Computed values

r2SCAN meta-GGA gives VAs (vanadium arsenide) [Cmcm, no. 63] a wavenumber shift per unit pressure of the highest-lying mode of 3.5 cm-1/GPa, a mode Grüneisen parameter γ of the highest optical phonon of 1.09, a lowest mode gamma of vibrations at 50 cm-1 or higher of 1.09 and a modulus of volume elasticity of 101 GPa.

HSE06 hybrid DFT predicts that Rb2AgLuF6 [Fm-3m, no. 225] has a theoretical energy band gap of 4.73 eV.

r2SCAN meta-GGA predicts that Sc4PtAg3 [P4/mmm, no. 123] (remark: metallic, and in good metals electrons carry most of the heat) has a bulk-to-shear modulus ratio of 2.75, a longitudinal speed of sound of 4.46 km s⁻¹, a shear sound velocity of 2.20 km s⁻¹, an average speed of sound of 2.47 km s⁻¹, a ΘD of 274 K and a lower limit of lattice thermal conductivity of 0.68 W/(m K).

r2SCAN+rVV10 gives Sn-119 Moessbauer spectrometry of SnPTe3 [Pc, no. 7] a ⟨δ⟩ relative to CaSnO3 or SnO2 of 3.58 mm/s.